compound & symmetry & theory & remark & result \\
\hline
monoclinic Mg2 Pb1 Te4 Zn1 & Pm & r2SCAN & - & unit cell volume 272.6 Å³; number of formula units Z 1 \\
zinc-blende InAs & F-43m & r2SCAN & - & unit cell volume 227.9 Å³; number of atoms in the cell 8 \\
monoclinic As1 In3 P1 Sb1 & Pm & r2SCAN & - & unit cell volume (Z = 2) 355.9 Å³ \\
monoclinic Cr1 N5 P2 & C2/c & r²SCAN+rVV10 & - & volume of the unit cell 428.5 Å³; number of atoms in the cell 32 \\
Ag2InGaS4 & I-4 & r2SCAN & - & volume of the conventional unit cell 368.7 Å³; number of formula units Z 2; volume per atom 23.04 Å³ \\
PdNi & Pm-3m & SevenNet-l3i5 (machine-learned potential) & - & volume of the unit cell (2 atoms) 26.88 Å³ \\
Na2LiScF6 & P21/c & r2SCAN & - & volume of the unit cell 232.8 Å³; number of atoms in the cell 20 \\
SrLaPt2Ge4 & Amm2 & r2SCAN & - & cell volume V (Z = 2) 343.0 Å³ \\
tetragonal Ag1 Al5 Pd4 & P4/mmm & r²SCAN+rVV10 & - & cell volume 144.5 Å³; number of atoms in the cell 10 \\
triclinic Hf1 N4 O2 Si2 Ti1 & P1 & PBE & - & cell volume V (10 atoms) 138.5 Å³; volume per atom 13.85 Å³ \\
trigonal Mo3 N4 Ti1 & P-3m1 & r2SCAN & - & unit cell volume 79.11 Å³; number of atoms in the cell 8; volume per atom 9.888 Å³ \\
monoclinic H3 Mg3 N1 O8 Zn1 & P2_1 & r²SCAN+rVV10 & - & cell volume V (Z = 2) 301.1 Å³; volume per atom 9.410 Å³ \\
rhombohedral Si7 Sn1 & R3 & LDA & - & cell volume V (hexagonal axes) 455.7 Å³; number of formula units Z 3; volume per atom 18.99 Å³ \\
L12 ScAl3 & - & r²SCAN+rVV10 & - & conventional cell volume (Z = 1) 67.92 Å³; volume per atom 16.98 Å³ \\
monoclinic Mg6 Mn2 Ni3 O12 & C2 & r²SCAN+U & - & unit cell volume 446.7 Å³; number of formula units Z 2 \\
monoclinic Cu2 Ge1 S2 Te1 & Cc & r²SCAN+rVV10 & - & unit cell volume 494.2 Å³; number of atoms in the cell 24; volume per atom 20.59 Å³ \\
Ca3Ag & P-6m2 & LDA & - & unit cell volume (Z = 1) 130.0 Å³ \\
tetragonal CmSF & P4/nmm & r2SCAN & - & volume of the conventional unit cell (6 atoms) 105.4 Å³ \\
Ag2Fe2SeTe3 & C2 & MACE-MPA-0 (machine-learned potential) & not the ground state & cell volume 454.7 Å³; number of atoms in the cell 16; volume per atom 28.42 Å³ \\
rhombohedral H3 In1 O3 & R-3 & HSEsol & - & unit cell volume (hexagonal axes) 735.0 Å³; number of atoms in the cell 84; volume per atom 8.750 Å³ \\
hexagonal Au2 Ga2 Sb1 & P6_3/mmc & r2SCAN & - & unit cell volume 209.7 Å³; number of formula units Z 2 \\
orthorhombic Ge1 Sc1 & Cmcm & PBEsol & - & volume of the conventional unit cell (8 atoms) 148.5 Å³ \\
γ2-CoZn13 & - & PBEsol & - & volume of the conventional unit cell 383.5 Å³; number of formula units Z 2 \\
orthorhombic Ba1 Cu1 Li1 O4 Sr1 & Pmmm & HSE06 & - & unit cell volume (8 atoms) 112.9 Å³ \\